| crystal | symmetry | case | theory | remark | result |
|---|---|---|---|---|---|
| LiAgHgSiSe₃Te | P1 | - | HSE06 | - | direction-averaged hole mass m_h (harmonic mean) 0.816 m0; ΔE_mix vs. Cm Ag₂HgSiSe₃Te and Cm Li₂HgSiSe₃Te -2.147 meV atom⁻¹ |
| Ni4Al6O15(BO3) | Pm | - | r2SCAN | - | computed band gap 1.01 eV |
| (1 1 1)-oriented Cu3Au-type Mn₃Sb surface | - | film 4.3 angstroms in thickness | PBEsol | - | E_vac − E_F 4.50 eV |
| goslarite (ZnSO₄·7H₂O) | - | - | SCAN | - | cell volume per atom 8.7 Å³/atom |
| Y₂FeO₅ | Pnma | 600 K | r2SCAN+U | - | third-order force as a percentage of the second-order force for classical thermal displacements 23; % of heat-carrying phonon scattering from 4ph processes 7; 100 × κ_C/(κ_P + κ_C) 21 |
| ordered Ta₀.₅Nb₀.₅Se₂ | C2/m | - | r2SCAN+rVV10 | - | E_f -0.94 eV/atom |
| Ag(XeF₂)₂(PF₆) | I4/mcm | holes in the valence band | r2SCAN + SOC | - | 300 K Seebeck coefficient when doped to 1e+18 carriers per cubic centimeter 619 uV/K; 300 K Seebeck coefficient when doped to 1e+19 carriers per cubic centimeter 420 uV/K; 300 K Seebeck coefficient when doped to 1e+20 carriers per cubic centimeter 222 uV/K; 300 K Seebeck coefficient when doped to 1e+21 carriers per cubic centimeter 50 uV/K |
| ZrPd₅ | Cmmm | - | r2SCAN | - | number of 4d electrons per zirconium atom in filled states 2.7; normalized first moment of the occupied Zr 4d projected density of states about E_F -3.25 eV; number of 4d electrons per palladium atom in filled states 9.3; normalized first moment of the occupied Pd 4d projected density of states about E_F -2.89 eV |
| HfNb₂IrO₈ | Cmmm | neutral O self-interstitial, supercell size: 24 atoms, reference: pure elements | OFR2 | doubtful: it includes the strain energy of another functional's geometry | defect formation enthalpy ΔH_f -0.38 eV |
| Sc₃In₂Te₆ | C2/m | - | r2SCAN+rVV10 | - | normalized first moment of the occupied Te 5s projected density of states about E_F -11.04 eV; number of 5p electrons per tellurium atom in filled states 4.6; normalized first moment of the occupied Te 5p projected density of states about E_F -2.57 eV |
| Tl₄GeS₄ | Cc | electron carriers | HSE06 + SOC | - | 900 K Seebeck coefficient when doped to 1e+18 carriers per cubic centimeter -714 uV/K; 900 K Seebeck coefficient when doped to 1e+19 carriers per cubic centimeter -516 uV/K; 900 K Seebeck coefficient when doped to 1e+20 carriers per cubic centimeter -320 uV/K; 900 K Seebeck coefficient when doped to 1e+21 carriers per cubic centimeter -131 uV/K |
| Pd₂AlPb₃ | Fmm2 | - | optPBE-vdW | - | cell volume per atom 23.0 Å³/atom |
| Ra₂Cu₂NpSe₅ | C2/m | - | r2SCAN+rVV10 | - | net magnetization 0.00 Bohr magnetons per atom |
| (1 1 0)-oriented WGeAs surface | C2/m | - | r2SCAN | - | E_vac − E_F 4.97 eV |
| Ag₂GeTe₂S | Cmc2₁ | H in an interstitial position, in the growth limit that most favours this defect | r2SCAN+rVV10 with HSE06 band edges | - | formation energy for E_F in the middle of the band gap 1.35 eV |
| ScAlBr6 | Fm-3m | - | PBEsol | - | electron effective mass 0.49 m0 |
| Na₃Sr(CO₃)(PO₄) | P2₁ | - | r2SCAN | - | highest longitudinal-optic (LO) polar mode frequency 1536 cm-1 |
| Zr₂NiCu₃Al₂ | P3m1 | - | r2SCAN | - | ρλ along the worst axis 50.3 ×10⁻¹⁶ Ω m² |
| C₁₆H₂₀B₂N₂ | P-1 | - | G0W0 with the Bethe-Salpeter equation (from r2SCAN) | - | computed E_g^opt (G0W0+BSE) 2.82 eV; lowest G₀W₀-BSE excitation energy at Q = 0 2.85 eV; computed excitonic binding energy entering the optical bandgap 0.81 eV |
| ScAlTeS₂ | C2/m | - | HSE06+D3 | - | cell volume per atom 23.9 Å³/atom |
| Fe₄Ni₁₅Ir | P4/mmm | - | r2SCAN + SOC | - | magnetocrystalline anisotropy K -2.23 MJ/m³; MAE -0.16 meV per magnetic atom; spin magnetization μ₀M 1.29 T |
| Cu(BF₄)F | P4/n | - | r2SCAN+U | - | cell volume per atom 10.8 Å³/atom |
| Na₃MnTi₂Te₆ | C2/m | - | HSE06 | - | computed band gap 0.60 eV |
| Sc2Ir6B | Fm-3m | (111) surface, 4.6 Å film | HSE12s | - | E_vac − E_F 4.89 eV |
| Sr₂AgSbO₆ | P2₁/c | holes in the valence band | r2SCAN + SOC | The undoped crystal's own electrons and holes change the coefficient by 10 μV/K or more up to 10¹⁸ per cm³ at 900 K, and the second set's often at heavier doping and lower temperature too. Those values hang on the gap, and on giving electrons and holes the same relaxation time. r2SCAN usually makes a gap too narrow | 600 K Seebeck coefficient when doped to 1e+18 carriers per cubic centimeter 795 uV/K; 600 K Seebeck coefficient when doped to 1e+19 carriers per cubic centimeter 596 uV/K; 600 K Seebeck coefficient when doped to 1e+20 carriers per cubic centimeter 400 uV/K; 600 K Seebeck coefficient when doped to 1e+21 carriers per cubic centimeter 211 uV/K |
| RbNa₇Co₂O₆ | C2/m | - | r2SCAN | - | electron DOS effective mass 0.86 m0; effective density of states for electrons at T = 300 K 2e+19 per cm³; spacing of the two lowest conduction bands in the spin channel of the CBM 0.30 eV; DOS effective mass m*_DOS (holes) 23 m0; effective valence band density of states (300 K) 2.8e+21 per cm³; E(VB) − E(VB−1) in the spin channel of the valence-band maximum 0.04 eV |
| Sc₃AgS | Pnma | - | Boltzmann equation in the hybrid HSE06 | - | coherence (tunnelling) conductivity normalised to total κ_L at 300 K (HSE06 + BTE) 5.34 %; mean relative phonon linewidth at 300 K (HSE06) 1.1 % |
| ordered YSb₀.₂As₀.₈ | I4/m | - | r2SCAN+rVV10 | - | second-order elastic constant C11 173 GPa; second-order elastic constant C12 40.1 GPa; second-order elastic constant C13 24.4 GPa; second-order elastic constant C33 186 GPa; second-order elastic constant C44 39.9 GPa; second-order elastic constant C66 55.4 GPa |
| Ca2AgIn | P4/mmm | - | r2SCAN | - | number of 4d electrons per silver atom in filled states 9.9; normalized first moment of the occupied Ag 4d projected density of states about E_F -4.70 eV; number of 5s electrons per indium atom in filled states 1.6; normalized first moment of the occupied In 5s projected density of states about E_F -5.20 eV; number of 5p electrons per indium atom in filled states 3.1; normalized first moment of the occupied In 5p projected density of states about E_F -1.29 eV |
| Sr2F5 | R3m | - | HSE06 | - | computed minimum vertical gap between the valence and conduction bands 2.56 eV |
| Ba₄CaMn₂MoO₁₂ | R3m | - | r2SCAN+U | - | compression modulus 101 GPa |
| (1 0 0)-oriented V₃Ga₂ surface | P4/mbm | film 13.0 angstroms in thickness | r2SCAN | - | average nearest-neighbour interatomic distance 2.491 Å; slab thickness between the outermost nuclei 12.31 Å; shortest interatomic distance d_min 2.439 Å |